First-principles data

r2SCAN meta-GGA gives Ba$_{3}$O$_{2}$ (I4$_{1}$md) (remark: doubtful: the gap is so narrow that the bands may be crossed or inverted) a calculated band gap of 0.0 eV. r2SCAN+rVV10 gives Sr2ZnTaO5F (Pc) a calculated band gap of 4.5 eV. DFT-LDA predicts that Ag2MoBr6 (R-3) (+1% uniaxial strain along [11-20], other dimensions held) has a calculated band gap of 0.0 eV. HSE06 hybrid DFT predicts that Cu$_{2}$ZnSnS$_{4}$ (I$\bar{4}$) has a calculated band gap of 1.3 eV. r2SCAN meta-GGA gives Pb4S3Te (Amm2) a calculated band gap of 0.7 eV. DFT (PBEsol) gives GeMg$_{4}$O$_{5}$ (I4/mmm) (P = 20 GPa) a calculated band gap of 0.0 eV. HSE06 hybrid DFT gives Mg$_{4}$Mo$_{2}$O$_{9}$ (C2/c) a calculated band gap of 1.8 eV. HSE06 hybrid DFT predicts that Y$_{3}$VO$_{6}$ (R$\bar{3}$) has a calculated band gap of 3.1 eV. HSE06 hybrid DFT predicts that Li$_{2}$HfN$_{2}$ (P$\bar{3}$m1) has a calculated band gap of 2.9 eV. r2SCAN+rVV10 predicts that BiAsSe (C2/m) has a calculated band gap of 0.0 eV. HSE06 hybrid DFT gives MgCdPtO$_{4}$ (P1) a calculated band gap of 2.6 eV. HSE06 hybrid DFT predicts that CaPb$_{3}$Te$_{4}$ (Pm$\bar{3}$m) has a calculated band gap of 1.2 eV. HSE06 hybrid DFT gives Ba$_{2}$C$_{3}$ (C2/m) a calculated band gap of 1.1 eV. HSE06 hybrid DFT predicts that ScLu$_{2}$AlO$_{6}$ (C2/m) (with the lattice vectors of ScIn$_{2}$AlO$_{6}$) has a calculated band gap of 5.7 eV. optPBE-vdW gives Pb2Br2ICl (Pm) a calculated band gap of 2.5 eV. r2SCAN meta-GGA predicts that CoPdSn$_{4}$ (P4/mmm) has a calculated band gap of 0.0 eV. HSEsol predicts that Co$_{2}$PdSe$_{4}$ (P1) (Cm configuration) has a calculated band gap of 0.0 eV. rev-vdW-DF2 predicts that POFCl2 (P21/c) has a calculated band gap of 4.9 eV. r2SCAN0 predicts that La$_{2}$Sm$_{3}$Th$_{3}$O$_{12}$ (R3m) (remark: 4f levels left out) has a calculated band gap of 1.5 eV. HISS predicts that a (010) thin film of Mg$_{2}$BN$_{2}$Br (around 10 angstroms thick, outermost boron swapped out for gallium) has a calculated band gap of 3.6 eV. HSE06 hybrid DFT gives NaCeAgS$_{3}$ (P2$_{1}$/m) a calculated band gap of 1.7 eV. HSE06 hybrid DFT gives CsMgPuF$_{6}$ (Imma) a calculated band gap of 4.0 eV. HSE06 hybrid DFT predicts that CaLa$_{2}$PdPt$_{2}$Sn$_{3}$ (Amm2) has a calculated band gap of 0.0 eV. r2SCAN meta-GGA gives LiAlSi$_{3}$ (Pnma) a calculated band gap of 0.0 eV. r2SCANh gives Ag16Hg7PdGe8S32 (P1) a calculated band gap of 1.6 eV. HSE06 hybrid DFT predicts that LuIn(BO$_{3}$)$_{2}$ (R$\bar{3}$) has a calculated band gap of 5.7 eV. DFT-LDA predicts that BiSeO (I4/mmm) (at 6 GPa) has a calculated band gap of 0.2 eV. HSE06 hybrid DFT gives YSc$_{2}$P$_{3}$ (P$\bar{3}$m1) a calculated band gap of 0.0 eV. HSE06 hybrid DFT predicts that AgCuI$_{2}$ (Pmn2$_{1}$) has a calculated band gap of 2.4 eV. HSE06 hybrid DFT predicts that RbTlBeCl4 (P21/m) has a calculated band gap of 5.7 eV. HSE06 hybrid DFT gives ordered AlP$_{0.5}$Sb$_{0.5}$ (P$\bar{4}$m2) (under biaxial strain of -2% in the (110) plane) a calculated band gap of 1.1 eV. HSE06 hybrid DFT predicts that Cs2HfBr4Cl2 (C2/m) has a calculated band gap of 4.5 eV.